Calculated properties

Compound & Space group & Case & Method & Absolute Seebeck coefficient S(T = 300 K) at doping level N = 1e+18 cm⁻³ [μV/K] & Absolute Seebeck coefficient S(T = 300 K) at doping level N = 1e+19 cm⁻³ [μV/K] & Absolute Seebeck coefficient S(T = 300 K) at doping level N = 1e+20 cm⁻³ [μV/K] & Absolute Seebeck coefficient S(T = 300 K) at doping level N = 1e+21 cm⁻³ [μV/K] \\
\hline
O4 Sc1 Ta1 & P2$_{1}$/c & holes & r²SCAN + spin-orbit coupling & 605 & 408 & 215 & 67 \\